Computed values

Crystal & Space group & Case & Functional & Remark & Result \\
\hline
Y6SiAs2S3 & C2/m & - & DFT-r2SCAN & - & worst-axis ρ0λ 23.6 ×10⁻¹⁶ Ω m² \\
cobalt platinum silicide (CoPtSi2) & Pmc21 & - & vdW-DF-C09 & - & E_form -0.66 eV atom⁻¹ \\
amorphous Ge32Se68 & - & - & r2SCAN with HSE06's shift & a learned potential made the glass & refractive index n at λ = 1550 nm 2.484 \\
V6FeRh & Cmmm & - & DFT-r2SCAN & - & K0 174 GPa \\
ZrCr2/O-terminated diamond (100) interface & - & - & r2SCAN with HSE06 band edges & this method failed its lab check & Schottky barrier to the conduction band 3.02 eV; Schottky barrier to the valence band 2.28 eV \\
Rb2AgAs3Se6 & P21/c & fluorine-for-selenium substitution, 4e site, x = 0.09, y = 0.24, z = 0.05, in the growth limit that most favours the defect & r2SCAN+rVV10 with HSE06 band edges & - & defect formation energy at mid-gap 1.38 eV \\
InGeTe3 & R-3 & Br on Te's site & DFT-HSE06 & further charges may be stable & (1-/1+) charge transition level above the VBM 1.06 eV; (1-/1+) charge transition level below the CBM 0.09 eV \\
magnesium hafnium nitride (MgHfN2) & Pnma & p-type carriers & r2SCAN + SOC & - & maximum power factor divided by relaxation time at 900 K with a Seebeck coefficient magnitude of at least 100 μV/K 27 ×10¹⁰ W/(m K² s) \\